Simulation summary

Calculations on RbAuCl2 [Pa-3] with r²SCAN yield a total spin moment per formula unit of 0.00 μB. With PBEsol, we obtain for trirutile nickel tantalate (remark: other calculations of this phase find no net moment) a total spin moment per formula unit of 2.00 μB. With r²SCAN, we obtain for NaSr11Ti8V4N24 [Cm] a total spin moment per formula unit of 0.00 μB. Calculations on Rb2TlMgF6 [Fm-3m] with r²SCAN+U yield a total spin moment per formula unit of 0.00 μB. With r²SCAN+rVV10, we obtain for ZrBr2Cl2 [Cmmm] a total spin moment per formula unit of 0.00 μB. With r²SCAN+rVV10, we obtain for RbPuBr6 [C2/m] a total spin moment per formula unit of 0.00 μB. With r²SCAN, we obtain for BaZn2(PO4)2 [P2_1/c] a total spin moment per formula unit of 0.00 μB. With r²SCAN+rVV10, we obtain for lithium tetrafluoroaurate (LiAuF4) [P2_1/c] a total spin moment per formula unit of 0.00 μB. Calculations on Fe4Al2O9 [P-3c1] with r²SCAN yield a total spin moment per formula unit of 0.00 μB. With r²SCAN+rVV10, we obtain for CoNi2P [Pnma] a total spin moment per formula unit of 1.70 μB. With r²SCAN, we obtain for rock-salt silver monochloride a total spin moment per formula unit of 0.00 μB. Calculations on SrCu2O2 [I4_1/amd] with r²SCAN+rVV10 yield a total spin moment per formula unit of 0.00 μB. With r²SCAN, we obtain for Ba3Ca2O5 [P3] a total spin moment per formula unit of 0.00 μB. Calculations on LiMnAs [P4/nmm] with PBE (remark: not the ground state) yield a total spin moment per formula unit of 1.62 μB. With r²SCAN, we obtain for Na2O2 [P-62m] a total spin moment per formula unit of 0.00 μB. Calculations on nickel(IV) oxide (NiO2) [R-3m] with r²SCAN+U yield a total spin moment per formula unit of 0.00 μB. Calculations on ScSeS [C2/m] with r²SCAN+rVV10 yield a total spin moment per formula unit of 0.00 μB. With PBE, we obtain for CuMn2SnSe4 [I-42m] a total spin moment per formula unit of 0.00 μB. With r²SCAN, we obtain for Ti2RhCu2Ge2Si2 [Pmmn] a total spin moment per formula unit of 0.00 μB. With r²SCAN, we obtain for Al2SbP [R3m] a total spin moment per formula unit of 0.00 μB. With r²SCAN, we obtain for La6MgSn [Fm-3m] a total spin moment per formula unit of 1.2 μB. With HSE06, we obtain for Ni2CuZn [C2/m] (remark: another spin order may be lower) a total spin moment per formula unit of 1.46 μB. With HSE06+D3, we obtain for ScOBr [Pmmn] a total spin moment per formula unit of 0.00 μB. With r²SCAN, we obtain for MnFeAl [P4/nmm] (remark: doubtful: it relaxed to a cell whose proportions differ from the given one's by over 8%; other calculations of this phase find no net moment) a total spin moment per formula unit of 4.32 μB. With r²SCAN, we obtain for Ti2Te [Pnma] (remark: the magnetic order is undecided) a total spin moment per formula unit of 0.00 μB. With r²SCAN, we obtain for ScInSe3 [Fddd] a total spin moment per formula unit of 0.00 μB. With r²SCAN0, we obtain for Cs6Lu8O12(O2)3 [P-1] a total spin moment per formula unit of 0.00 μB. Calculations on BaMnPb [P4/nmm] with r²SCAN yield a total spin moment per formula unit of 0.00 μB. With r²SCAN, we obtain for Gd2RuAl3 [P6_3/mmc] a total spin moment per formula unit of 14.75 μB. With r²SCAN, we obtain for Y8Cu2S [C2/m] a total spin moment per formula unit of 0.00 μB. With r²SCAN+U, we obtain for beta-FeMoO4 [C2/m] a total spin moment per formula unit of 0.00 μB. Calculations on Ga15AlO16(OH)16 [Pm] with r²SCAN yield a total spin moment per formula unit of 0.00 μB.